Calculated properties

Ga4InAlAg2La2 [Pmm2, orthorhombic]; HISS+SOC; unit cell volume: 213.7 Å³; number of atoms in the cell: 10
NiMo5 [P-6m2, hexagonal]; TPSS; unit cell volume: 90.39 Å³; number of formula units Z: 1
Na3ScO2(N3)2 [R-3m]; HSE06; unit cell volume (hexagonal axes): 448.9 Å³; number of formula units Z: 3
elpasolite Cs2NaBiF6 [Fm-3m]; SevenNet-l3i5 (machine-learned potential); unit cell volume: 809.3 Å³; number of formula units Z: 4
V5Sr2O9 [P4/mmm, tetragonal]; r2SCAN; unit cell volume: 173.4 Å³; number of formula units Z: 1; volume per atom: 10.84 Å³
Al2Au2EuK [Cm, monoclinic]; PBE; unit cell volume (12 atoms): 291.7 Å³
Sn4Cu [P4/nbm, tetragonal]; PBEsol; unit cell volume: 233.4 Å³; number of atoms in the cell: 10
Al7P6Sb [Cm, monoclinic]; GFN1-xTB (tight binding); unit cell volume (28 atoms): 611.0 Å³
Hf4SbO18As3 [Cm, monoclinic]; r2SCAN; unit cell volume: 749.3 Å³; number of atoms in the cell: 52; volume per atom: 14.41 Å³
Mg3Cs3Br5Cl4 [P-1, triclinic]; PBEsol; unit cell volume: 439.6 Å³; number of formula units Z: 1
PtTl2 [I4/mcm]; PET-OMat-S (machine-learned potential); unit cell volume: 282.4 Å³; number of formula units Z: 4
MgTiNi2 [Fm-3m]; r2SCAN; unit cell volume: 213.0 Å³; number of atoms in the cell: 16
TiSi2-type TiGe2; PBEsol; unit cell volume (Z = 8): 371.8 Å³
MoWS4 [Amm2, orthorhombic]; LDA; unit cell volume: 207.9 Å³; number of formula units Z: 2; volume per atom: 17.33 Å³
ZnPdBa [P-6m2, hexagonal]; r2SCAN; unit cell volume (Z = 1): 79.86 Å³
Zn3Cd2S4Te [R3m, rhombohedral]; r2SCAN; unit cell volume (hexagonal axes): 702.8 Å³; number of atoms in the cell: 30